First-principles data

Within strained cells' levels (r2SCAN, without spin-orbit coupling), Sr3In2P4 in Pnnm is found to have a holes' deformation potential of 2.4 eV.